Calculated properties

TiPbRbCl6 (P1); r2SCAN+U+rVV10; energy above the ground-state hull: 23 meV atom⁻¹; theoretical density: 3.87 g/cc; SOC-corrected formation energy: -1.787 eV atom⁻¹
OsVLiGe (F-43m); r²SCAN; energy above the ground-state hull: 0.0 meV atom⁻¹; atomisation energy per atom: 4.93 eV atom⁻¹; theoretical density: 10.2 g/cc; SOC-corrected formation energy: -0.357 eV atom⁻¹
AcNF (C2/m); r²SCAN; energy above the ground-state hull: 53 meV atom⁻¹; atomisation energy per atom: 5.69 eV atom⁻¹; theoretical density: 8.55 g/cc; SOC-corrected formation energy: -2.619 eV atom⁻¹
BiYTeO6 (P-31c); r²SCAN; energy above the ground-state hull: 94 meV atom⁻¹; atomisation energy per atom: 4.79 eV atom⁻¹; theoretical density: 6.74 g/cc; SOC-corrected formation energy: -1.864 eV atom⁻¹
CeNaClF4 (C2/m); r²SCAN; energy above the ground-state hull: 62 meV atom⁻¹; atomisation energy per atom: 4.80 eV atom⁻¹; theoretical density: 3.60 g/cc
Bi2Ba2Si4O13 (C2/c); r²SCAN; energy above the ground-state hull: 0.0 meV atom⁻¹; atomisation energy per atom: 5.81 eV atom⁻¹; theoretical density: 5.55 g/cc; SOC-corrected formation energy: -2.707 eV atom⁻¹
Cu3FeCmTi3O12 (R-3); r2SCAN+U; energy above the ground-state hull: 19 meV atom⁻¹; theoretical density: 6.70 g/cc; net magnetic moment: 9 μB per formula unit; SOC-corrected formation energy: -2.406 eV atom⁻¹
SnZnSbAs (Cc); r2SCAN+rVV10; energy above the ground-state hull: 12 meV atom⁻¹; atomisation energy per atom: 2.91 eV atom⁻¹; theoretical density: 5.67 g/cc; SOC-corrected formation energy: -0.153 eV atom⁻¹
Rb3NaBe2H8 (P-3m1); r²SCAN; energy above the ground-state hull: 11 meV atom⁻¹; atomisation energy per atom: 2.46 eV atom⁻¹; theoretical density: 2.39 g/cc
LiFeCO7S (P2_1); r2SCAN+U; energy above the ground-state hull: 64 meV atom⁻¹; theoretical density: 2.29 g/cc
C7H12N4O3S (P2_1); r2SCAN+rVV10; energy above the ground-state hull: 154 meV atom⁻¹; atomisation energy per atom: 4.53 eV atom⁻¹; theoretical density: 1.59 g/cc
LiAsTe2 (Cc); r2SCAN+rVV10; energy above the ground-state hull: 25 meV atom⁻¹; atomisation energy per atom: 2.84 eV atom⁻¹; theoretical density: 5.23 g/cc; SOC-corrected formation energy: -0.418 eV atom⁻¹
SnZnBaF6 (P3); r²SCAN; energy above the ground-state hull: 49 meV atom⁻¹; atomisation energy per atom: 4.38 eV atom⁻¹; theoretical density: 5.37 g/cc; SOC-corrected formation energy: -3.038 eV atom⁻¹
Co2Y2O7 (R-3); r2SCAN+U; energy above the ground-state hull: 56 meV atom⁻¹; theoretical density: 5.70 g/cc
U2AgK2Se6 (C2/m); r2SCAN+rVV10; energy above the ground-state hull: 50 meV atom⁻¹; atomisation energy per atom: 4.32 eV atom⁻¹; theoretical density: 5.63 g/cc; SOC-corrected formation energy: -1.315 eV atom⁻¹
Ac2ONBr (I-4m2); r2SCAN+rVV10; energy above the ground-state hull: 15 meV atom⁻¹; atomisation energy per atom: 5.90 eV atom⁻¹; theoretical density: 7.64 g/cc; SOC-corrected formation energy: -2.532 eV atom⁻¹